Calculated properties

DFT-r2SCAN run on KMgBO3 (P213) (remark: without LO-TO splitting) finished: highest zone-center phonon = 1334 cm⁻¹
PET-OMat-S (machine-learned potential) run on C₂FeLu (P4/nmm, no. 129) (remark: without LO-TO splitting) finished: highest zone-center phonon = 1128 cm⁻¹
SCC-DFTB (tight binding) run on hcp Ag (P63/mmc), +2.25% shear strain between [11-20] and [0001] (remark: without LO-TO splitting) finished: highest zone-center phonon = 108 cm⁻¹
SevenNet-0 (machine-learned potential) run on C₂CdNiO₆ (R3̄, no. 148), +2% biaxial strain parallel to (0001) (remark: without LO-TO splitting) finished: highest zone-center phonon = 1339 cm⁻¹